Calculated properties

IrAsS in Pca21 / r²SCAN / unit cell volume: 196.3 Å³ / number of atoms in the cell: 12
RuO2 in P42/mnm / HSE / cell volume V: 61.23 Å³ / number of atoms in the cell: 6